First-principles data

With PET-OMat-S (machine-learned potential), we obtain for AuEuP in I$\bar{4}$m2, No. 119 a unit-cell volume (Z = 4) of 270.1 Å³ and a volume per atom of 22.51 Å³. With r²SCAN+rVV10, we obtain for AgCu$_4$Sc$_5$ in P4/mmm, No. 123 a unit-cell volume (10 atoms) of 173.3 Å³. With LDA, we obtain for orthorhombic perovskite calcium hafnate a unit-cell volume of 243.2 Å³ and a number of atoms in the cell of 20. Calculations on TiGeSi$_4$N$_8$ in F$\bar{4}$3m, No. 216 with PBEsol yield a unit-cell volume (56 atoms) of 503.3 Å³. Calculations on Pd4Se in P-421c with r2SCAN yield a unit-cell volume (Z = 2) of 158.2 Å³. With OFR2, we obtain for In3GaP3As in Amm2 a unit-cell volume of 394.7 Å³, a number of atoms in the cell of 16 and a volume per atom of 24.67 Å³. With PBEsol, we obtain for Co$_2$LiO$_3$ in C2/c, No. 15 a unit-cell volume (48 atoms) of 398.0 Å³. Calculations on ordered PbSe$_{1.25}$S$_{0.75}$ in Cm, No. 8 with LDA yield a unit-cell volume of 615.7 Å³ and a number of atoms in the cell of 24. Calculations on In2GaAlN4 in Cm with GFN1-xTB (tight binding) yield a unit-cell volume of 236.7 Å³ and a number of formula units Z of 2. Calculations on Li4PdH4 in R-3m with r2SCAN yield a unit-cell volume (hexagonal axes, 27 atoms) of 274.1 Å³ and a volume per atom of 10.15 Å³. Calculations on Sc4CoAu2Ga in R-3m with PBEsol yield a unit-cell volume (hexagonal axes, 24 atoms) of 426.2 Å³ and a volume per atom of 17.76 Å³. Calculations on Li7TaO6 in P1 with r2SCAN yield a unit-cell volume of 125.2 Å³ and a number of formula units Z of 1. Calculations on Sc$_4$AsTe$_2$Se in I4/mmm, No. 139 with MACE-MPA-0 (machine-learned potential) yield a unit-cell volume (16 atoms) of 373.4 Å³. With PBEsol, we obtain for ZnCd$_3$Te$_2$Se$_2$ in Cmm2, No. 35 a unit-cell volume of 477.7 Å³, a number of formula units Z of 2 and a volume per atom of 29.86 Å³. Calculations on SnBi$_4$Te$_7$ in P$\bar{3}$m1, No. 164 with r²SCAN+rVV10 yield a unit-cell volume (Z = 1) of 413.3 Å³. Calculations on Ru$_3$Ni$_4$ in I4/mmm, No. 139 with r2SCAN yield a unit-cell volume of 166.7 Å³ and a number of atoms in the cell of 14.